DFT results

PBE run on InGa3Al2P6 in Pm finished: conventional cell volume (12 atoms) = 260.3 Å³
r2SCAN run on LiAgCu in Imm2 finished: unit-cell volume = 84.96 Å³, number of atoms in the cell = 6
MACE-MPA-0 (machine-learned potential) run on NbRu2Zn in Fm-3m, no. 225 finished: unit cell volume = 241.2 Å³, number of atoms in the cell = 16, volume per atom = 15.07 Å³
r2SCAN+rVV10 run on Tl2PbBr4 in Pbam finished: volume of the conventional unit cell = 498.3 Å³, number of formula units Z = 2, volume per atom = 35.59 Å³
rev-vdW-DF2 run on As2Se3 in P-3m1, no. 164 finished: cell volume (5 atoms) = 120.6 Å³
PET-OMAD-S (machine-learned potential) run on CaCuP in P63/mmc finished: unit cell volume (Z = 2) = 106.9 Å³
PBEsol run on BaCaSn in Pnma, no. 62 finished: cell volume V = 438.8 Å³, number of atoms in the cell = 12
r2SCAN run on PdS in P42/mmc, no. 131 finished: cell volume = 75.40 Å³, number of atoms in the cell = 4, volume per atom = 18.85 Å³